crystal	symmetry	system	functional	Sommerfeld parameter γ [mJ/(mol K²)]
PtRh2Ir	P4/mmm	-	PBEsol+DMFT	10.364
ZnCo2HfGe2	P-3m1	-	PBEsol+DMFT	16.614
Zn2CuMgSe4	I-42m	-	PBEsol+DMFT	9.864
Al2Co4MoTa	P4/mmm	-	PBEsol+DMFT	62.592
ScMoO2	R-3m	-	PBEsol+DMFT	6.528
AlTiZrHfN	Amm2	1 + 1 superlattice	PBEsol+DMFT	6.935
AlNi4Ge3	Im-3m	-	PBEsol+DMFT	8.552
Co2LaBSi	I4mm	-	PBEsol+DMFT	7.570
TaTiS3Se	P3m1	-	PBEsol+DMFT	6.396
1T-VS2	-	-	PBEsol+DMFT	10.317
BiVTi2	P4/mmm	-	PBEsol+DMFT	11.304
Mo3Ti3Ge2Si	P-62m	-1% uniaxial strain along [0001]	PBEsol+DMFT	20.250